First-principles data

Task: estimate the HSE06 result for the point defect Na_Zr in a-Zr₃₃.₃₃O₆₆.₆₇ (at.%) (remark: this method missed its lab check; a learned potential made the glass).
Answer: standard deviation over sites of the vertical level above valence band (charge -2 to -3) 0.29 eV